NaZn$_2$(BO$_3$)Cl$_2$ [R32, no. 155] by r2SCAN+rVV10 → cell volume V (hexagonal axes) 512.7 Å³, number of formula units Z 3, volume per atom 18.99 Å³
Cu3Au-type PdCu$_3$ by rSCAN → cell volume V 49.83 Å³, number of formula units Z 1